Calculations on WO(PO4) (Pna21) with DFT-HSE06 yield a largest sphere-integrated W moment magnitude of 0.39 μ_B.
With DFT-r2SCAN, we obtain for Co₆ScGe₆ (P6̄2m) a Sc 3d projected DOS at the Fermi level (states/eV per Sc atom) of 0.34, a Co 3d projected DOS at the Fermi level (states/eV per Co atom) of 0.47, a Ge 4s projected DOS at the Fermi level (states/eV per Ge atom) of 0.012 and a Ge 4p projected DOS at the Fermi level (states/eV per Ge atom) of 0.12.
With DFT-PBEsol, we obtain for CdCu₂GeS₂Te₂ (Fmm2) a frequency of the lowest Γ-point optical mode (negative values denote imaginary frequencies) of 42.53 cm-1.
With DFT-r2SCAN, we obtain for In₃AuPt₂Sc₃ (P6̄2m) a L* (CIELAB colour) of 80, a CIELAB a* of -1, a CIE b* of 10 and a C* (CIELAB color) of 10.
With r2SCAN+rVV10, we obtain for Rh₂Tl₅Cl₁₂ (C2/m) a Tl 6s projected DOS at the Fermi level (states/eV per Tl atom) of 0.090, a Tl 6p projected DOS at the Fermi level (states/eV per Tl atom) of 0.019, a Rh 4d projected DOS at the Fermi level (states/eV per Rh atom) of 0.26 and a Cl 3p projected DOS at the Fermi level (states/eV per Cl atom) of 0.068.
With DFT-r2SCAN, we obtain for PtCo₂Mo (I4̄m2) an ε″ (interband, 0.5 eV) of 68, an ε″ (interband, 0.75 eV) of 51, an ε″ (interband, 1 eV) of 46, an ε″ (interband, 1.25 eV) of 43, an ε″ (interband, 1.5 eV) of 40 and an ε″ (interband, 2 eV) of 34.
Calculations on C₁₃H₁₄N₂O₅S (P1̄) with r2SCAN + SOC yield a r2SCAN E_g w/ SOC of 2.67 eV.
Calculations on Ti4TaV3Mn2 (Amm2) (+1% uniaxial strain along [100]) with DFT-HSE06 yield a calculated bandgap energy of 0.00 eV.